First-principles data

When BiC$_{4}$Li$_{4}$ (R$\bar{3}$m) is calculated with phonons alone in r²SCAN, at 300 K, the electron λ$_{mfp}$ (300 K, r2SCAN) is 17.0 nm.
When Ir$_{3}$Th$_{7}$ (P6$_{3}$mc) is calculated with phonons alone in r²SCAN, at 300 K, the electron λ$_{mfp}$ (300 K, r2SCAN) is 1.1 nm.
We ran phonons alone in r²SCAN, at 300 K on AlSiZr$_{2}$ (Amm2) and found that its electron λ$_{mfp}$ (300 K, r2SCAN) is 8.2 nm.
We ran phonons alone in r²SCAN, at 300 K on CoGe$_{3}$Ho (Cmmm) and found that its electron λ$_{mfp}$ (300 K, r2SCAN) is 3.8 nm.
When Nb$_{2}$Ti (P$\bar{3}$m1) is calculated with phonons alone in r²SCAN, at 300 K, the electron λ$_{mfp}$ (300 K, r2SCAN) is 1.6 nm.
We ran phonons alone in r²SCAN, at 300 K on Hf$_{6}$N$_{5}$ (C2/m) and found that its electron λ$_{mfp}$ (300 K, r2SCAN) is 4.3 nm.
When Cu3Au-type InZr$_{3}$ is calculated with phonons alone in r²SCAN, at 300 K, the electron λ$_{mfp}$ (300 K, r2SCAN) is 4.6 nm.